## Bi₂O₂Te₀.₇₅Se₀.₂₅ (space group #139), random substitutional alloy
HSE06 results
Ec(k) − E_VBM at zone-boundary k = (0.5, 0.5, 0): 0.76 eV